{"compound": "VGaAl2", "space_group": "I-4m2", "method": "r2SCAN", "conventional cell volume (8 atoms) [Å³]": 114.2}
{"compound": "AlInScN3", "space_group": "P3m1", "method": "r2SCAN", "conventional cell volume [Å³]": 64.57, "number of atoms in the cell": 6, "volume per atom [Å³]": 10.76}